Within r²SCAN, rhombohedral CsYSc₄Zr₂N₈ (space group R3̄m, #166) is found to have a magnetic moment of 0.00 μB/formula unit.
Within r²SCAN, monoclinic AuBiSb (space group C2, #5) is found to have a magnetic moment of 0.00 μB/formula unit.